First-principles data

At the r²SCAN level, Y2MgIr3Ge4 [No. 115] shows a cell volume V of 183.2 Å³, a number of formula units Z of 1 and a volume per atom of 18.32 Å³.